DFT (r2SCAN) run on lithium zinc nitride (Li₄ZnN₂) in R3̄m, #166 finished: calculated density = 2.81 g/cm³, formation energy with respect to competing phases = -60 meV per atom, cohesive energy of the solid = 2.96 eV per atom
DFT-PBEsol run on InAu2Sb in P-6m2 finished: calculated density = 11.69 g/cm³, average nearest-neighbor distance ⟨dNN⟩ = 2.802 Å, lattice constant a = 4.323 Å, unit-cell parameter c = 5.535 Å, average of the 8 shortest interatomic distances from the Au site = 2.832 Å